Computed values

We ran DFT-PBEsol on Fe2Co3Si3 (Amm2) and found that its unit cell volume is 165.3 Å³ and its number of atoms in the cell is 16.